DFT results

crystal	space group	case	theory	lowest optical phonon frequency at Γ (imaginary shown as negative) [cm-1]	direction-averaged CLTE at 300 K [10⁻⁶/K]	overall Grueneisen parameter (T = 300 K)	heat capacity Cp at 300 K [J/(mol K)]	entropy at 298.15 K [J/(mol K)]
cubic lithium zinc phosphide (LiZnP)	F-43m, #216	at 6 GPa	PET-OMAD-S (machine-learned potential)	268.4	12.80	1.434	64.08	67.50